Simulation summary

Calculations on Li3P (trilithium phosphide) (Fm-3m) (temperature: 1000) with PET-MAD corrected by r2SCAN+rVV10, by classical dynamics yield an average linear CTE (300–1000 K, MD with a DFT-corrected MLIP) of 55.7 ppm/K.